Compound  Space group  Case  Theory  Result  experimental value
a-Si0.44Al0.34Mg0.22O1.61  -  -  a learned potential  density 2.582 g/cm³; number density 77.111 atoms/nm³; mean coordination of the cations 4.272  -
ZrTiSe3Te  P3m1  -  r2SCAN+rVV10  density 5.579 g/cm³; mean distance to the nearest neighbour 2.660 Å; lattice constant a 3.709 Å; lattice constant c 12.58 Å; mean distance from the Ti site to its 6 nearest neighbours 2.589 Å  -
Al12Hf  Fm-3m  -  r²SCAN  density 2.635 g/cm³; mean distance to the nearest neighbour 2.575 Å; lattice constant a 10.82 Å; mean distance from the Al site to its 5 nearest neighbours 2.569 Å  -
Be2Cu2O5  Pmna  -  r²SCAN  density 4.48 g/cm³; energy above competing phases 126 meV/atom; cohesive energy 4.83 eV/atom  -
Ga8Mn4Zr  I4/mmm  -  r²SCAN  density 7.40 g/cm³; energy above competing phases 83 meV/atom; cohesive energy 3.41 eV/atom; states at Fermi level 0.53 per eV per atom  -
boron nitride  F-43m  -  r²SCAN  density 3.50 g/cm³; energy above competing phases 59 meV/atom; cohesive energy 6.81 eV/atom  density 3.49 g/cm³ (zincblende, ceramic, sintered compact), cohesive energy 309 kcal/mol, or 6.7 eV per atom (cubic, four-coordinate structure)
BeCdSn2As4  I-4  -  r²SCAN  density 5.44 g/cm³; energy above competing phases 23 meV/atom  -
Cu5TaTi4  P4/mmm  -  r²SCAN  density 8.057 g/cm³; mean distance to the nearest neighbour 2.704 Å; lattice constant a 2.732 Å; lattice constant c 19.05 Å; mean distance from the Cu site to its 12 nearest neighbours 2.720 Å  -
In4LaRbI8  I-4  -  r2SCAN+rVV10  density 5.14 g/cm³; cohesive energy 2.96 eV/atom  -
Pt5MoSi  P4/mmm  -  r²SCAN  density 16.93 g/cm³; energy above competing phases 72 meV/atom; cohesive energy 5.98 eV/atom; states at Fermi level 0.57 per eV per atom  -
VMoP2  P-6m2  -  r²SCAN  density 6.254 g/cm³; mean distance to the nearest neighbour 2.407 Å; lattice constant a 3.186 Å; lattice constant c 25.23 Å  -
NbSeSH  R3m  2 + 2 superlattice  r2SCAN+D3(BJ)  density 5.367 g/cm³; mean distance to the nearest neighbour 2.262 Å; lattice constant a 3.370 Å; lattice constant c 38.68 Å; mean distance from S to its 6 nearest neighbours 2.531 Å; mean distance from Se to its 6 nearest neighbours 2.627 Å  -